Calculated properties

krypton difluoride (112) (I4/mmm) on top of sodium fluoride (100) (Fm-3m); r²SCAN+rVV10; work of separation W$_{sep}$: 0.144 J/m^2; shortest film–substrate distance: 2.41 Å; interface dipole: 0.229 eV